We ran PBEsol on A-type Eu2O3 and found that its conventional cell volume (Z = 1) is 70.17 Å³ and its volume per atom is 14.03 Å³.

When 4H-PbI2 in P63mc is calculated with r2SCAN+rVV10, the conventional cell volume is 254.6 Å³ and the number of atoms in the cell is 6.

We ran RPBE on CoCu in P4/mmm, #123 and found that its conventional cell volume is 23.79 Å³ and its number of atoms in the cell is 2.

When Ti3SnO8 in Immm, #71 is calculated with r²SCAN, the conventional cell volume is 260.2 Å³, the number of atoms in the cell is 24 and the volume per atom is 10.84 Å³.

When Ba3Mg3Sb2AsH3 in R3 is calculated with r²SCAN, the conventional cell volume (hexagonal axes, 36 atoms) is 892.0 Å³ and the volume per atom is 24.78 Å³.

We ran r²SCAN on Mg5Ag3 in Cmmm and found that its conventional cell volume is 299.9 Å³ and its number of formula units Z is 2.

When NaAlTe3 in P21/c is calculated with r2SCAN+rVV10, the conventional cell volume is 679.6 Å³ and the number of atoms in the cell is 20.

We ran GFN1-xTB (tight binding) on CSi2 in Imma, #74 (remark: doubtful: it relaxed to a cell whose proportions differ from the given one's by over 8%) and found that its conventional cell volume (12 atoms) is 162.3 Å³ and its volume per atom is 13.52 Å³.

We ran r²SCAN on Mo2O3 in R-3c, #167 and found that its conventional cell volume (hexagonal axes) is 313.8 Å³, its number of atoms in the cell is 30 and its volume per atom is 10.46 Å³.

When Cs4Ag2PAs in Amm2 is calculated with optB88-vdW, the conventional cell volume is 568.3 Å³, the number of atoms in the cell is 16 and the volume per atom is 35.52 Å³.

When BaYZrPdAu in P4/nmm, #129 is calculated with r²SCAN, the conventional cell volume is 258.7 Å³ and the number of atoms in the cell is 10.

When YBiV2O8 in I-4m2, #119 is calculated with r²SCAN, the conventional cell volume is 331.4 Å³ and the number of atoms in the cell is 24.

When Ta4Ge3C in P-43m, #215 is calculated with SCAN, the conventional cell volume (8 atoms) is 166.0 Å³.

We ran r2SCAN+rVV10 on Bi2O(SeO3)Se in P21, #4 and found that its conventional cell volume (16 atoms) is 270.4 Å³.

When ScNi4Bi in F-43m is calculated with r²SCAN, the conventional cell volume is 335.8 Å³ and the number of atoms in the cell is 24.

We ran PBEsol on HfSi2O6 in C222, #21 and found that its conventional cell volume is 305.2 Å³, its number of formula units Z is 2 and its volume per atom is 16.95 Å³.

When Na3MoN3 in Cc, #9 is calculated with r²SCAN, the conventional cell volume (28 atoms) is 432.6 Å³.

When NaLaTe2 in Fd-3m is calculated with PBE, the conventional cell volume (64 atoms) is 2255 Å³.

We ran LDA on SrPt2ZnMg in I-4m2 and found that its conventional cell volume is 194.6 Å³ and its number of formula units Z is 2.

When YPdGe in Imm2, #44 is calculated with r²SCAN, the conventional cell volume (36 atoms) is 700.2 Å³ and the volume per atom is 19.45 Å³.

When PdO2 in Pa-3, #205 is calculated with PBEsol, the conventional cell volume is 130.4 Å³ and the number of formula units Z is 4.

When Pb2Hg4SSe5 in P3m1, #156 is calculated with r²SCAN, the conventional cell volume is 382.5 Å³ and the number of formula units Z is 1.

We ran r²SCAN on Y8Ge in P-62m, #189 and found that its conventional cell volume is 280.1 Å³, its number of atoms in the cell is 9 and its volume per atom is 31.12 Å³.

When MgGeAs2 in I-42d is calculated with SG4, the conventional cell volume is 391.3 Å³ and the number of atoms in the cell is 16.

When EuIrCuZn in R3m is calculated with r²SCAN, the conventional cell volume (hexagonal axes) is 238.9 Å³ and the number of formula units Z is 3.

We ran PBE on KScSn2O6 in Amm2, #38 and found that its conventional cell volume is 276.2 Å³ and its number of atoms in the cell is 20.

When LiMg in P-6m2, #187 is calculated with PET-OMat-S (machine-learned potential), the conventional cell volume (Z = 1) is 42.25 Å³.

When Cd2Mg5S7 in R3m, #160 is calculated with PBEsol, the conventional cell volume (hexagonal axes) is 973.2 Å³ and the number of atoms in the cell is 42.

When Sr4P6ON12 in I-43m, #217 is calculated with r²SCAN, the conventional cell volume (46 atoms) is 656.9 Å³ and the volume per atom is 14.28 Å³.

We ran MACE-MPA-0 (machine-learned potential) on HfCu4Ga in F-43m, #216 and found that its conventional cell volume is 328.5 Å³ and its number of formula units Z is 4.

We ran r²SCAN on CsY2H7 in Cmmm, #65 and found that its conventional cell volume (20 atoms) is 338.3 Å³.

We ran r²SCAN on V2CSi in Pmn21 and found that its conventional cell volume is 92.22 Å³, its number of formula units Z is 2 and its volume per atom is 11.53 Å³.